Simulation summary

* Pd7Au2O10 (No. 2): r2SCAN meta-GGA net magnetic moment 0.00 μB per formula unit
* GeTe (No. 62): r2SCAN+D4 magnetic moment per formula unit 0.00 μB
* Hf3Zr3N (No. 148): DFT (PBEsol) total spin moment per formula unit 0.00 μB
* RuSi2O6 (P42/mnm): r2SCAN meta-GGA net magnetic moment 0.00 μB/formula unit